Formula  Symmetry  Method  Remark  Highest-frequency Γ mode without LO–TO splitting [cm⁻¹]
Hg  P6/mmm  DFT (r2SCAN)  has imaginary modes; without LO-TO splitting  60